According to r²SCAN+U, CuMg<sub>4</sub>O<sub>5</sub> (C2) has a G of 105 GPa and a Young modulus of 260 GPa.
According to r²SCAN+rVV10, AuBS<sub>2</sub> (C2/c) has a 11 component of the elastic stiffness tensor in Voigt notation of 191 GPa, a 12 component of the elastic stiffness tensor in Voigt notation of 24.3 GPa, a 13 component of the elastic stiffness tensor in Voigt notation of 50.5 GPa, a 22 component of the elastic stiffness tensor in Voigt notation of 21.8 GPa, a 23 component of the elastic stiffness tensor in Voigt notation of 6.5 GPa and a 33 component of the elastic stiffness tensor in Voigt notation of 103 GPa.
According to r²SCAN+rVV10 with HSE06 band edges, O on Sb's site in MgSnSb2 (I-42d) (in the growth that favours it most) has a defect formation energy at the valence band maximum (q = +1) of 2.96 eV, a defect formation energy at the valence band maximum (q = 0) of 3.14 eV and a defect formation energy at the valence band maximum (q = -1) of 3.47 eV.
According to PET-OMat-S (machine-learned potential), CCr<sub>2</sub>Cu (Pmmn) has a Hill-averaged shear modulus G<sub>H</sub> of 51.30 GPa, a VRH Young's modulus of 137.5 GPa, a frequency of the highest optical mode at Γ in the computed cell of 688.9 cm⁻¹, a polycrystalline Poisson's ratio ν (Hill average) of 0.340, a longitudinal wave velocity of the polycrystalline aggregate of 5.544 km/s and a transverse sound velocity v<sub>t</sub> of the polycrystalline aggregate of 2.727 km/s.
At the RPA@r²SCAN level, titanium monoboride (Cmcm) shows a formation enthalpy of -0.8 eV per atom. Experiment gives TiB (Pnma) a formation enthalpy of -160.25 kJ/mol (298 K).
At the SCAN+rVV10 level, antiperovskite AlCSc<sub>3</sub> shows a formation enthalpy of -0.7 eV per atom.
According to r²SCAN, the (001) surface of Pt2HfSi (Cmcm) (ending in HfSi over Pt) has an electron work function of 4.2 eV.
According to r²SCAN, Sr13Al14 (C2/m) has an avg. Bader charge (Sr) of 1.22 e and an avg. Bader charge (Al) of -1.13 e.
According to r²SCAN+rVV10, double perovskite DyO<sub>6</sub>RuSr<sub>2</sub> has a ρ<sub>calc</sub> of 6.55 g/cm³ and an energy relative to competing phases of -34 meV atom⁻¹.
At the HSE06 level, NiO<sub>5</sub>Sc<sub>2</sub> (C2/m) shows a computed energy gap of 2.8 eV.
At the r²SCAN+rVV10 level, cubic antiperovskite IK<sub>3</sub>O shows a 11 component of the elastic stiffness tensor in Voigt notation of 50.2 GPa, a 12 component of the elastic stiffness tensor in Voigt notation of 10.4 GPa and a 44 component of the elastic stiffness tensor in Voigt notation of 13.6 GPa.
According to HSE06, B on Si's site next to interstitial Cu in α-quartz SiO2 (P3221) has an association energy for Fermi energy at the valence band edge (energy released on pairing) of 0.72 eV, an association energy for Fermi energy at mid-gap (energy released on pairing) of 1.56 eV and an association energy for neutral pair from neutral constituents (energy released on pairing) of 6.13 eV.
At the r²SCAN+rVV10 level, α-germanium monoselenide (+1% uniaxial strain along [010]) shows an E<sub>strained</sub> − E<sub>unstrained</sub> of 0.394 meV atom⁻¹ and a σ (uniaxial, tension positive) of 0.544 GPa.
At the HSE06 + SOC level, electrons in CrW3O12 (P1) shows a S at carrier concentration 1e+18 cm⁻³ and T = 900 K of -820 μV K⁻¹, a S at carrier concentration 1e+19 cm⁻³ and T = 900 K of -622 μV K⁻¹, a S at carrier concentration 1e+20 cm⁻³ and T = 900 K of -424 μV K⁻¹ and a S at carrier concentration 1e+21 cm⁻³ and T = 900 K of -225 μV K⁻¹.
According to r²SCAN, BCsN<sub>2</sub>Na<sub>2</sub> (I4/mmm) has a m* of holes parallel to the (001) plane of 5.2 m0 and an effective mass of holes in the c direction of 1.4 m0.
At the SOGGA level, Co<sub>4</sub>FeSb<sub>4</sub> (I4/m) shows a magnetization M of 0.4 μB per atom.